DFT-r2SCAN run on tetragonal Sc₂CoCu₂ in I4/mmm, no. 139 finished: average interband ε₂ between 800 and 2500 nm = 25